Calculated properties

When interstitial S in 1T-ZrS2 (P-3m1) is calculated with DD-RSH-CAM, the trap level E<sub>t</sub> − E<sub>v</sub> (0/2+) is 0.58 eV, the trap depth E<sub>c</sub> − E<sub>t</sub> (0/2+) is 1.27 eV, the trap level E<sub>t</sub> − E<sub>v</sub> (2-/0) is 1.84 eV and the trap depth E<sub>c</sub> − E<sub>t</sub> (2-/0) is 0.00 eV.
When CsCuNa<sub>2</sub>O<sub>2</sub> (I4/mmm, tetragonal) is calculated with r2SCAN, the bulk modulus B is 42 GPa.